Task: estimate the PBEsol result for LaRhGe3 (lanthanum rhodium germanide) (I4mm).
Answer: unit-cell volume (Z = 2) 194.3 Å³

Task: estimate the r²SCAN result for Ge3N4 (P2_1/m).
Answer: unit-cell volume 185.2 Å³ and number of atoms in the cell 14